{"formula": "CoGe (cobalt monogermanide)", "sg": "#221", "xc": "MACE-MPA-0 (machine-learned potential)", "volume of the conventional unit cell [Å³]": 23.87, "number of formula units Z": 1}
{"formula": "CsPrHgTe3", "sg": "Cmcm", "xc": "r²SCAN+rVV10", "volume of the conventional unit cell (24 atoms) [Å³]": 919.2, "volume per atom [Å³]": 38.30}
{"formula": "ordered Zr2Te0.5Se0.5", "sg": "#12", "xc": "DFT-r2SCAN", "volume of the conventional unit cell [Å³]": 559.1, "number of atoms in the cell": 24}
{"formula": "LiCaCl3", "sg": "Cmc21", "xc": "rev-vdW-DF2", "volume of the conventional unit cell [Å³]": 445.8, "number of atoms in the cell": 20}
{"formula": "InBS3", "sg": "#9", "xc": "r²SCAN+rVV10", "volume of the conventional unit cell [Å³]": 375.0, "number of formula units Z": 4}
{"formula": "ordered InSb0.5As0.5", "sg": "#122", "xc": "DFT-PBE", "volume of the conventional unit cell [Å³]": 534.5, "number of atoms in the cell": 16}
{"formula": "YThSe2", "sg": "#166", "xc": "DFT-r2SCAN", "volume of the conventional unit cell (hexagonal axes, Z = 3) [Å³]": 300.6}
{"formula": "SrCa2SSe2", "sg": "#71", "xc": "vdW-DF-cx", "volume of the conventional unit cell [Å³]": 314.5, "number of atoms in the cell": 12}
{"formula": "BiCu3S3", "sg": "P212121", "xc": "revTPSS", "remark": "it relaxed far from the starting structure", "volume of the conventional unit cell (28 atoms) [Å³]": 492.2, "volume per atom [Å³]": 17.58}
{"formula": "RhO2", "sg": "P42/mnm", "xc": "SevenNet-l3i5 (machine-learned potential)", "volume of the conventional unit cell (6 atoms) [Å³]": 65.07, "volume per atom [Å³]": 10.84}
{"formula": "Ag2AuCu5", "sg": "Amm2", "xc": "PET-OMat-S (machine-learned potential)", "volume of the conventional unit cell [Å³]": 225.8, "number of formula units Z": 2}
{"formula": "rutile tin dioxide", "sg": "#136", "xc": "rigid-ion Morse (force field)", "volume of the conventional unit cell [Å³]": 71.80, "number of formula units Z": 2}
{"formula": "ordered Sc0.6In0.4N", "sg": "#12", "xc": "SevenNet-l3i5 (machine-learned potential)", "volume of the conventional unit cell [Å³]": 244.1, "number of atoms in the cell": 20, "volume per atom [Å³]": 12.21}
{"formula": "Ca2AgGe", "sg": "#38", "xc": "PET-OMAD-S (machine-learned potential)", "volume of the conventional unit cell (Z = 2) [Å³]": 198.8}
{"formula": "NiCr2ZrO6", "sg": "#29", "xc": "r²SCAN+U", "volume of the conventional unit cell [Å³]": 404.8, "number of formula units Z": 4}
{"formula": "rock-salt germanium monosulfide", "xc": "MACE-MPA-0 (machine-learned potential)", "volume of the conventional unit cell (Z = 4) [Å³]": 162.5, "volume per atom [Å³]": 20.31}
{"formula": "ZrGeO4 (zirconium germanate)", "sg": "#18", "xc": "DFT-PBE", "volume of the conventional unit cell [Å³]": 133.6, "number of atoms in the cell": 12}
{"formula": "La2Rh3Ag", "sg": "#166", "xc": "DFT-r2SCAN", "volume of the conventional unit cell (hexagonal axes, Z = 3) [Å³]": 350.0}
{"formula": "Au2Bi2O2SSe", "sg": "#99", "xc": "r²SCAN+D3(BJ)", "volume of the conventional unit cell [Å³]": 145.0, "number of formula units Z": 1, "volume per atom [Å³]": 18.13}
{"formula": "La2NiSb", "sg": "Pnma", "xc": "DFT-HSE06", "volume of the conventional unit cell [Å³]": 442.6, "number of formula units Z": 4}
{"formula": "Li6NBr3", "sg": "#164", "xc": "DFT-HSE06", "volume of the conventional unit cell (10 atoms) [Å³]": 161.7}
{"formula": "rock-salt cesium bromide", "sg": "#225", "xc": "SCAN", "volume of the conventional unit cell (8 atoms) [Å³]": 386.6, "volume per atom [Å³]": 48.32}
{"formula": "LaZnAsO", "sg": "#63", "xc": "DFT-r2SCAN", "volume of the conventional unit cell (16 atoms) [Å³]": 292.0}
{"formula": "Mn2VCr3W2O16", "sg": "#44", "xc": "DFT-PBEsol", "remark": "not the ground state", "volume of the conventional unit cell [Å³]": 480.9, "number of atoms in the cell": 48}
{"formula": "Nb2Fe", "sg": "#136", "xc": "DFT-PBEsol", "volume of the conventional unit cell [Å³]": 452.7, "number of atoms in the cell": 30}
{"formula": "Cs2MgZnP2", "sg": "P-4m2", "xc": "DFT-PBEsol", "volume of the conventional unit cell [Å³]": 161.8, "number of formula units Z": 1, "volume per atom [Å³]": 26.97}
{"formula": "TaCrNi6", "sg": "Pmm2", "xc": "DFT-r2SCAN", "volume of the conventional unit cell [Å³]": 91.99, "number of formula units Z": 1, "volume per atom [Å³]": 11.50}
{"formula": "SnPbSi4C2Ge4", "sg": "#8", "xc": "DFT (LDA)", "volume of the conventional unit cell [Å³]": 456.1, "number of formula units Z": 2, "volume per atom [Å³]": 19.01}
{"formula": "RuNi2Ga", "sg": "#225", "xc": "MACE-MPA-0 (machine-learned potential)", "volume of the conventional unit cell (Z = 4) [Å³]": 201.5}
{"formula": "CaMgScWO6", "sg": "#8", "xc": "HSE12+SOC", "volume of the conventional unit cell (Z = 2) [Å³]": 229.4}
{"formula": "BaCuP", "sg": "I41md", "xc": "r²SCAN+rVV10", "volume of the conventional unit cell [Å³]": 273.7, "number of formula units Z": 4}
{"formula": "Au2S (gold(I) sulfide)", "sg": "#224", "xc": "PET-OMAD-S (machine-learned potential)", "volume of the conventional unit cell [Å³]": 143.1, "number of atoms in the cell": 6}